Crystal & Symmetry & Method & Result \\
\hline
AuIn$_{7}$Sr$_{2}$ & No. 115 & DFT (r2SCAN) & imaginary part of the interband dielectric function at 0.5 eV 49; imaginary part of the interband dielectric function at 0.75 eV 28; imaginary part of the interband dielectric function at 1 eV 26; imaginary part of the interband dielectric function at 1.25 eV 25; imaginary part of the interband dielectric function at 1.5 eV 33; imaginary part of the interband dielectric function at 2 eV 25 \\
Fe$_{7}$Ni$_{2}$ & No. 164 & DFT (r2SCAN) & imaginary part of the interband dielectric function at 3 eV 14; imaginary part of the interband dielectric function at 5 eV 5.9 \\
Au$_{3}$InMg$_{2}$Sr$_{3}$ & No. 38 & DFT (r2SCAN) & imaginary part of the interband dielectric function at 0.5 eV 97; imaginary part of the interband dielectric function at 0.75 eV 50; imaginary part of the interband dielectric function at 1 eV 28; imaginary part of the interband dielectric function at 1.25 eV 21; imaginary part of the interband dielectric function at 1.5 eV 16; imaginary part of the interband dielectric function at 2 eV 13 \\
AgCa$_{4}$InN$_{2}$ & No. 38 & DFT (r2SCAN) & imaginary part of the interband dielectric function at 0.5 eV 33; imaginary part of the interband dielectric function at 0.75 eV 23; imaginary part of the interband dielectric function at 1 eV 16; imaginary part of the interband dielectric function at 1.25 eV 8.1; imaginary part of the interband dielectric function at 1.5 eV 9.6; imaginary part of the interband dielectric function at 2 eV 9.1 \\